We ran r2SCAN shifted to the HSE06 gap on BaPtCm2O5 in #127 and found that its refractive index at long wavelengths is 2.30, its electronic permittivity is 5.30, its refractive index at 589 nm is 2.38, its birefringence at long wavelengths is 0.037, its birefringence at 589 nm is 0.047 and its Abbe number is 23.
We ran r2SCAN shifted to the HSE06 gap on NaScSiS4 in P21/m and found that its refractive index at long wavelengths is 2.26, its electronic permittivity is 5.11, its refractive index at 589 nm is 2.37, its birefringence at long wavelengths is 0.114, its birefringence at 589 nm is 0.139 and its Abbe number is 15.
We ran r2SCAN+rVV10 shifted to the HSE06 gap on C11H14CuN4O7 in #2 and found that its refractive index at long wavelengths is 1.73, its electronic permittivity is 3.00, its refractive index at 589 nm is 1.77, its birefringence at long wavelengths is 0.373, its birefringence at 589 nm is 0.406 and its Abbe number is 29.
When Am(CN2)Cl in #11 is calculated with r2SCAN shifted to the HSE06 gap, the refractive index at long wavelengths is 2.35, the electronic permittivity is 5.53, the refractive index at 589 nm is 2.85, the birefringence at long wavelengths is 0.535, the birefringence at 589 nm is 0.741 and the onset of direct absorption at 1 per μm is 2.23 eV.
When KTlIn2I4 in P2/m is calculated with r2SCAN+rVV10 shifted to the HSE06 gap, the refractive index at long wavelengths is 2.32, the electronic permittivity is 5.39, the refractive index at 589 nm is 2.55, the birefringence at long wavelengths is 0.002, the birefringence at 589 nm is 0.008 and the onset of direct absorption at 1 per μm is 2.42 eV.
We ran r2SCAN shifted to the HSE06 gap+SOC on LiAlI4 (lithium aluminum iodide) in #82 and found that its refractive index at long wavelengths is 1.92, its electronic permittivity is 3.70, its refractive index at 589 nm is 1.98, its birefringence at long wavelengths is 0.001, its birefringence at 589 nm is 0.000 and its Abbe number is 23.
When RbAgCoBr4 (rubidium silver cobalt bromide) in #11 is calculated with r2SCAN+U+rVV10 shifted to the HSE06 gap, the refractive index at long wavelengths is 1.85, the electronic permittivity is 3.43, the refractive index at 589 nm is 1.90, the birefringence at long wavelengths is 0.042, the birefringence at 589 nm is 0.046 and the Abbe number is 25.
We ran r2SCAN+rVV10 shifted to the HSE06 gap on ZrSn2Br8 (zirconium tin bromide) in #12 and found that its refractive index at long wavelengths is 2.26, its electronic permittivity is 5.13, its refractive index at 589 nm is 2.44, its birefringence at long wavelengths is 0.195, its birefringence at 589 nm is 0.279 and its Abbe number is 8.0.